With r²SCAN, we obtain for Ag<sub>3</sub>Te<sub>3</sub>Y in R-3, rhombohedral an electronic permittivity by r2SCAN of 10.09.
With r²SCAN, we obtain for gallium monotelluride in R3m, rhombohedral an electronic permittivity by r2SCAN of 7.93. In the lab, GaTe (C2/m) shows an electronic permittivity of 6.2.
With r²SCAN, we obtain for Zn8TeSe7 in F-43m an electronic permittivity by r2SCAN of 6.63.
With r²SCAN, we obtain for delafossite AgO<sub>2</sub>Sc in R-3m, rhombohedral an electronic permittivity by r2SCAN of 5.38.